Computed values

Q: What does r²SCAN with spin-orbit coupling give for NiPb₄S₄ (No. 215)?
A: The signed inversion gap at the r2SCAN level (positive if normal, negative if inverted) is 0.71 eV.

Task: estimate the r²SCAN with spin-orbit coupling result for Al₂GaTe₃ (No. 12).
Answer: signed inversion gap at the r2SCAN level (positive if normal, negative if inverted) 1.76 eV